Computed values

- tetragonal Au2 Co1 Fe6 (I4/mmm): DFT (r2SCAN) magnetic moment 18.7 μB per formula unit
- KScPt2 (R-3m): DFT (r2SCAN) total spin moment per formula unit 0.00 μB
- tetragonal Co1 Cu2 Sc3 (P4/mmm): r2SCAN+rVV10 total magnetic moment 0.49 μB per formula unit
- rhombohedral Ca1 Hg2 O2 (R-3m): DFT (r2SCAN) net moment per formula unit 0.00 μB
- BaAg2SiS4 (I222): DFT (r2SCAN) net moment m per formula unit 0.00 μ_B
- Ce2ZnZrO6 (Fm-3m): hybrid DFT (HSE06) (remark: another spin order may be lower) total spin moment per formula unit 2.0 μB
- antifluorite Be2C: DFT (r2SCAN) net moment 0.00 μB/formula unit
- monoclinic As1 Mg2 P3 Si2 (C2): hybrid DFT (HSE06) net magnetic moment 0.00 μB/formula unit
- MnV2O7 (R-3m): r2SCAN+U total magnetic moment 0.00 μB per formula unit
- GdMnRuSi2 (I-4m2): DFT-PBEsol (remark: another spin order may be lower) total spin moment 4.41 μB/formula unit
- rutile MgF2: PBE0 magnetic moment 0.00 μB per formula unit
- CoIr2Ni3GeSi5 (Pmm2): DFT-PBEsol total spin moment 0.48 μB/formula unit
- tetragonal Br2 Cl2 Cs2 Sn1 (I4/mmm): r2SCAN+rVV10 total magnetic moment per formula unit 0.00 μB
- orthorhombic Cr1 Mn2 O4 (Imma): r2SCAN+U total magnetic moment 0.00 μB/formula unit
- tetragonal Cu3 Ga1 I2 Te2 (P-4m2): DFT (r2SCAN) M_tot 0.00 μB per formula unit
- α-Fe2O3: BLYP (remark: in its own antiferromagnetic order) magnetic moment per formula unit 0.00 μB
- orthorhombic Ge2 Mn1 Zr1 (Pbam): DFT (r2SCAN) magnetic moment 0.00 μB per formula unit
- Ba4N2IBr (R-3m): r2SCAN+rVV10 total magnetic moment 0.00 μB/formula unit
- rhombohedral LiMnO2 (R-3m): revPBE (remark: not the ground state) net magnetic moment 3.99 μB/formula unit
- ScMgCuP2 (P3m1): DFT (r2SCAN) net moment per formula unit 0.00 μB
- tetragonal Co1 Pt12 Rh3 (P4/mmm): SOGGA total magnetic moment 3.57 μB per formula unit
- tetragonal As2 Pa1 Ru1 (P4/nmm): DFT (r2SCAN) net magnetic moment 0.00 μB per formula unit
- monoclinic Mn2 Ni4 Zn3 (C2/m): DFT-PBEsol (remark: another spin order may be lower) total spin moment 7.53 μB per formula unit
- rhombohedral Si3 Te4 (R-3m): r2SCAN+D4 total magnetic moment 0.00 μB/formula unit